DFT results

Au4Cu5Ni(110) slab (P4/mmm, tetragonal), slab thickness = 7.9 Å / PBEsol / density of states within about 0.2 eV of the Fermi level: 0.433 states/eV per atom
Ti2VSi3 (Amm2) / LAK / density of states within about 0.2 eV of the Fermi level: 0.516 states/eV per atom
B2NbSc (Amm2, orthorhombic) / r2SCAN / density of states within about 0.2 eV of the Fermi level: 0.532 states/eV per atom / mean Fermi velocity: 3.646 10⁵ m/s / Drude plasma energy (mean over directions): 4.306 eV / resistivity times mean free path, ρλ (mean over directions): 11.98 10⁻¹⁶ Ω m²
MoCoNi2 (I4/mmm), (100) surface, 8.7 Å film / r2SCAN / density of states within about 0.2 eV of the Fermi level: 1.099 states/eV per atom
AlEuIn2Mn (P4/mmm, tetragonal) / r2SCAN / density of states within about 0.2 eV of the Fermi level: 0.975 states/eV per atom / spin polarisation near the Fermi level: 66.31 % / largest spin moment on one atom: 6.520 μB
Sr2BiSb2 (Immm), on the lattice of Ba2BiSb2 / r2SCAN / density of states within about 0.2 eV of the Fermi level: 0.404 states/eV per atom
CuPt (Cmcm, orthorhombic) / PBEsol / density of states within about 0.2 eV of the Fermi level: 0.830 states/eV per atom / mean Fermi velocity: 3.417 10⁵ m/s / Drude plasma energy (mean over directions): 5.684 eV / resistivity times mean free path, ρλ (mean over directions): 8.168 10⁻¹⁶ Ω m²
S2SnTe2Zr (P3m1, trigonal), under uniaxial strain of +1.5% in the [11-20] direction, other dimensions fixed / HISS / density of states within about 0.2 eV of the Fermi level: 0.135 states/eV per atom
In2MgS3 (P-3m1, trigonal), in the MgY2S3 lattice / PBEsol+SOC / density of states within about 0.2 eV of the Fermi level: 0.367 states/eV per atom
NiPdSi2 (Pmn21, orthorhombic) / rSCAN / density of states within about 0.2 eV of the Fermi level: 0.285 states/eV per atom
MoNbS3Se (P3m1, trigonal), -1.5% uniaxial deformation along [11-20] / r2SCAN+D3(BJ) / density of states within about 0.2 eV of the Fermi level: 0.470 states/eV per atom / energy relative to the unstrained cell: 2.415 meV/atom / uniaxial stress, positive in tension: -2.790 GPa
BaSe3Y2 (P-3m1, trigonal), in the BaLa2Se3 lattice / optB86b-vdW / density of states within about 0.2 eV of the Fermi level: 0.501 states/eV per atom
Au2BiCu (Fm-3m, cubic) / r2SCAN / density of states within about 0.2 eV of the Fermi level: 0.482 states/eV per atom / mean Fermi velocity: 8.511 10⁵ m/s
Cd3PbSe4 (Pm-3m, cubic), in the Cd3PbS4 lattice / MS1 / density of states within about 0.2 eV of the Fermi level: 0.127 states/eV per atom
LuMg2Sr (P4/mmm, tetragonal) / LDA / density of states within about 0.2 eV of the Fermi level: 1.082 states/eV per atom
InRb2Sr (P4/mmm, tetragonal) / HISS+SOC (remark: doubtful) / density of states within about 0.2 eV of the Fermi level: 1.172 states/eV per atom / mean Fermi velocity: 2.543 10⁵ m/s
PbMoF6 (R-3m), on the lattice of BaMoF6 / optB88-vdW / density of states within about 0.2 eV of the Fermi level: 1.015 states/eV per atom / spin polarisation near the Fermi level: 100 % / largest spin moment on one atom: 1.709 μB
B2Ta2W (P4/mbm, tetragonal) / PBEsol+SOC / density of states within about 0.2 eV of the Fermi level: 0.188 states/eV per atom
CaAg2Ge2 (I4/mmm), +1.5% biaxial strain in the (001) plane / PBEsol / density of states within about 0.2 eV of the Fermi level: 0.298 states/eV per atom / energy relative to the unstrained cell: 2.360 meV/atom / mean in-plane stress, positive in tension: 1.277 GPa
FeIn (Pm-3m) / PBEsol+SOC / density of states within about 0.2 eV of the Fermi level: 1.334 states/eV per atom / largest spin moment on one atom: 2.244 μB / largest orbital moment on one atom, in size: 0.117 μB
TiIn3 (I4/mmm) / HSE06 / density of states within about 0.2 eV of the Fermi level: 0.371 states/eV per atom / mean Fermi velocity: 6.207 10⁵ m/s / shear modulus (Hill average): 46.06 GPa / Young's modulus (Hill average): 116.8 GPa / elastic constant C11: 137.3 GPa / elastic constant C12: 79.33 GPa
Si3Sr2 (Cmcm, orthorhombic), (001) biaxial strain, ε = -1.2% / r2SCAN (remark: doubtful) / density of states within about 0.2 eV of the Fermi level: 0.480 states/eV per atom
PbCd4SeTe4 (I4/mmm) / SCAN / density of states within about 0.2 eV of the Fermi level: 0.316 states/eV per atom
CdCoF5 (Immm), +3.6% shear strain between [010] and [001] / vdW-DF-cx / density of states within about 0.2 eV of the Fermi level: 0.756 states/eV per atom / spin polarisation near the Fermi level: -74.47 % / largest spin moment on one atom: 2.771 μB